DFT results

With DFT-r2SCAN, we obtain for tetragonal La$_4$LuIrPb$_2$ in I4/mcm, No. 140 a unit-cell volume of 984.0 Å³ and a number of formula units Z of 4.

With DFT-PBEsol, we obtain for cubic Na$_2$LiCoH$_6$ in Fm$\bar{3}$m, No. 225 a unit cell volume of 339.3 Å³ and a number of formula units Z of 4.